Computed values

Heusler Ni2MnSn (Fm-3m) by r2SCAN+D3 => unit cell volume 214.9 Å³, number of atoms in the cell 16
Pd2B (Pnnm) by PET-MAD-S 1.6 (machine-learned potential) => unit cell volume (6 atoms) 76.17 Å³, volume per atom 12.69 Å³
GeTe3 (Pmm2) by HSEsol => unit cell volume (4 atoms) 116.2 Å³
PtRhSnO6 (P4_2nm) by DFT-r2SCAN => volume of the conventional unit cell (18 atoms) 200.5 Å³
Ba2Mn3As2O2 (I-4m2) by DFT-HSE06 => conventional cell volume 363.1 Å³, number of formula units Z 2
Na3AgH4O4 (Cm) by DFT-PBEsol => cell volume (Z = 2) 247.2 Å³
PbCdSnTe3 (P3m1) by PET-OMAD-S (machine-learned potential) => volume of the unit cell (6 atoms) 181.8 Å³
Li2ScSbS4 (P2/m) by DFT-PBEsol => cell volume 148.7 Å³, number of atoms in the cell 8, volume per atom 18.58 Å³
GaB2N2Sb (P3m1) by r2SCAN+rVV10 => cell volume V 150.2 Å³, number of formula units Z 2
LaNbO4 (lanthanum niobate) (P-4m2) by DFT-PBE => volume of the conventional unit cell 76.89 Å³, number of atoms in the cell 6, volume per atom 12.82 Å³
MoClF2 (Cc) by r2SCAN+U => volume of the conventional unit cell (Z = 4) 271.0 Å³, volume per atom 16.94 Å³
ZrW2TiSi4 (Pmm2) by DFT (LDA) => unit-cell volume 121.4 Å³, number of formula units Z 1, volume per atom 15.17 Å³
rock-salt YP (Fm-3m) by DFT-r2SCAN => cell volume 183.2 Å³, number of atoms in the cell 8
GeSe2 (germanium diselenide) (Fdd2) by r2SCAN+rVV10 => unit cell volume 2100 Å³, number of formula units Z 24
Hf15PtGe16 (Cm) by DFT-r2SCAN => unit-cell volume (64 atoms) 1171 Å³, volume per atom 18.30 Å³
Cs2KOCl (P4/mmm) by SevenNet-l3i5 (machine-learned potential) => cell volume 181.7 Å³, number of formula units Z 1